1. ZrCuAl (No. 74): r2SCAN incompressibility 127 GPa
2. ScBC (No. 194): r2SCAN incompressibility 231 GPa